Computed values

At the r²SCAN level, ScMgZn2 (space group Cmcm) shows an interband ε_2 at 0.5 eV of 96, an interband ε_2 at 0.75 eV of 38, an interband ε_2 at 1 eV of 28, an interband ε_2 at 1.25 eV of 24, an interband ε_2 at 1.5 eV of 19 and an interband ε_2 at 2 eV of 13.

According to r²SCAN, AlAg3Ca2 (space group P6_3/mmc, no. 194) has an interband ε_2 at 3 eV of 4.5 and an interband ε_2 at 5 eV of 4.8.

According to r²SCAN, Ni2MgGe (space group Cmcm, no. 63) has an interband ε_2 at 0.5 eV of 44, an interband ε_2 at 0.75 eV of 33, an interband ε_2 at 1 eV of 34, an interband ε_2 at 1.25 eV of 31, an interband ε_2 at 1.5 eV of 23 and an interband ε_2 at 2 eV of 20.

At the r2SCAN+rVV10 level, Bi3Mg4 (space group I-43d, no. 220) shows an interband ε_2 at 3 eV of 22 and an interband ε_2 at 5 eV of 5.6.

At the r²SCAN level, Zr2SiSb3 (space group P-4m2, no. 115) shows an interband ε_2 at 3 eV of 20 and an interband ε_2 at 5 eV of 13.

According to r²SCAN, InAu2Ca5 (space group I4/mcm, no. 140) has an interband ε_2 at 3 eV of 2.5 and an interband ε_2 at 5 eV of 4.7.

According to r²SCAN, IrYGe2 (space group Immm, no. 71) has an interband ε_2 at 3 eV of 14 and an interband ε_2 at 5 eV of 10.

At the r²SCAN level, Fe2TaSn (space group Fm-3m) shows an interband ε_2 at 0.5 eV of 29, an interband ε_2 at 0.75 eV of 24, an interband ε_2 at 1 eV of 23, an interband ε_2 at 1.25 eV of 21, an interband ε_2 at 1.5 eV of 22 and an interband ε_2 at 2 eV of 20.

According to r²SCAN, RhNi2Ta2 (space group P4/mbm, no. 127) has an interband ε_2 at 3 eV of 25 and an interband ε_2 at 5 eV of 12.

According to r²SCAN, Al3CuPt4 (space group I4/mmm, no. 139) has an interband ε_2 at 0.5 eV of 133, an interband ε_2 at 0.75 eV of 72, an interband ε_2 at 1 eV of 29, an interband ε_2 at 1.25 eV of 19, an interband ε_2 at 1.5 eV of 15 and an interband ε_2 at 2 eV of 11.

At the r²SCAN level, Pt6Y2B (space group P-3m1, no. 164) shows an interband ε_2 at 0.5 eV of 11, an interband ε_2 at 0.75 eV of 29, an interband ε_2 at 1 eV of 29, an interband ε_2 at 1.25 eV of 23, an interband ε_2 at 1.5 eV of 25 and an interband ε_2 at 2 eV of 20.

According to r²SCAN, WVTi2 (space group F-43m, no. 216) has an interband ε_2 at 0.5 eV of 32, an interband ε_2 at 0.75 eV of 18, an interband ε_2 at 1 eV of 36, an interband ε_2 at 1.25 eV of 31, an interband ε_2 at 1.5 eV of 26 and an interband ε_2 at 2 eV of 18.

According to r²SCAN, La2Ir3AuSb4 (space group P-4m2) has an interband ε_2 at 0.5 eV of 49, an interband ε_2 at 0.75 eV of 28, an interband ε_2 at 1 eV of 21, an interband ε_2 at 1.25 eV of 18, an interband ε_2 at 1.5 eV of 15 and an interband ε_2 at 2 eV of 12.

According to r²SCAN, Sc3S4 (space group I4/mmm, no. 139) has an interband ε_2 at 0.5 eV of 1.7, an interband ε_2 at 0.75 eV of 0.47, an interband ε_2 at 1 eV of 0.31, an interband ε_2 at 1.25 eV of 0.57, an interband ε_2 at 1.5 eV of 1.6 and an interband ε_2 at 2 eV of 0.66.

According to r²SCAN, BiZn4Pd15 (space group P4/mmm, no. 123) has an interband ε_2 at 0.5 eV of 130, an interband ε_2 at 0.75 eV of 73, an interband ε_2 at 1 eV of 38, an interband ε_2 at 1.25 eV of 28, an interband ε_2 at 1.5 eV of 24 and an interband ε_2 at 2 eV of 23.

According to r²SCAN, ThSiS (space group I4/mmm, no. 139) has an interband ε_2 at 3 eV of 12 and an interband ε_2 at 5 eV of 11.

According to r²SCAN, Ca3ScAl8 (space group R3m) has an interband ε_2 at 0.5 eV of 87, an interband ε_2 at 0.75 eV of 45, an interband ε_2 at 1 eV of 28, an interband ε_2 at 1.25 eV of 21, an interband ε_2 at 1.5 eV of 17 and an interband ε_2 at 2 eV of 21.

According to r²SCAN, InAu3Ag4 (space group Immm, no. 71) has an interband ε_2 at 3 eV of 5.3 and an interband ε_2 at 5 eV of 3.8.

At the r²SCAN level, Ti4GaAs (space group P4/mcc) shows an interband ε_2 at 0.5 eV of 52, an interband ε_2 at 0.75 eV of 45, an interband ε_2 at 1 eV of 34, an interband ε_2 at 1.25 eV of 28, an interband ε_2 at 1.5 eV of 25 and an interband ε_2 at 2 eV of 23.

At the r²SCAN level, Sn7Ir3Ca (space group R-3c, no. 167) shows an interband ε_2 at 3 eV of 19 and an interband ε_2 at 5 eV of 12.

At the r²SCAN level, SnAu2SrGe (space group P4/nmm, no. 129) shows an interband ε_2 at 3 eV of 13 and an interband ε_2 at 5 eV of 6.0.

According to r²SCAN, Al6Ta10B (space group P-31m, no. 162) has an interband ε_2 at 3 eV of 15 and an interband ε_2 at 5 eV of 9.0.

At the r²SCAN level, Ni21W2B6 (space group Fm-3m, no. 225) shows an interband ε_2 at 0.5 eV of 84, an interband ε_2 at 0.75 eV of 67, an interband ε_2 at 1 eV of 40, an interband ε_2 at 1.25 eV of 34, an interband ε_2 at 1.5 eV of 33 and an interband ε_2 at 2 eV of 25.

According to r²SCAN, Ga2Ag3La3 (space group Cmcm, no. 63) has an interband ε_2 at 3 eV of 7.1 and an interband ε_2 at 5 eV of 7.0.

According to r2SCAN+rVV10, Ba4Bi5As2 (space group P2/m) has an interband ε_2 at 0.5 eV of 60, an interband ε_2 at 0.75 eV of 32, an interband ε_2 at 1 eV of 20, an interband ε_2 at 1.25 eV of 18, an interband ε_2 at 1.5 eV of 13 and an interband ε_2 at 2 eV of 9.4.

According to r²SCAN, ScAg8Al4 (space group I4/mmm) has an interband ε_2 at 0.5 eV of 88, an interband ε_2 at 0.75 eV of 46, an interband ε_2 at 1 eV of 42, an interband ε_2 at 1.25 eV of 36, an interband ε_2 at 1.5 eV of 22 and an interband ε_2 at 2 eV of 15.

According to r²SCAN, BiRh2Sr5 (space group I4/mcm, no. 140) has an interband ε_2 at 0.5 eV of 21, an interband ε_2 at 0.75 eV of 22, an interband ε_2 at 1 eV of 23, an interband ε_2 at 1.25 eV of 14, an interband ε_2 at 1.5 eV of 11 and an interband ε_2 at 2 eV of 12.

At the r²SCAN level, ZnAuAgMn (space group F-43m, no. 216) shows an interband ε_2 at 3 eV of 6.8 and an interband ε_2 at 5 eV of 6.8.

At the r²SCAN level, SrNiCuSi (space group P-3m1) shows an interband ε_2 at 3 eV of 7.3 and an interband ε_2 at 5 eV of 5.1.

According to r²SCAN, Ga8CoY2 (space group P4/mmm, no. 123) has an interband ε_2 at 3 eV of 18 and an interband ε_2 at 5 eV of 6.9.

At the r²SCAN level, AgRh2Y2 (space group P4/mbm, no. 127) shows an interband ε_2 at 3 eV of 12 and an interband ε_2 at 5 eV of 6.2.

At the r²SCAN level, Zn3SrGe2 (space group C2/m, no. 12) shows an interband ε_2 at 0.5 eV of 28, an interband ε_2 at 0.75 eV of 34, an interband ε_2 at 1 eV of 29, an interband ε_2 at 1.25 eV of 28, an interband ε_2 at 1.5 eV of 23 and an interband ε_2 at 2 eV of 26.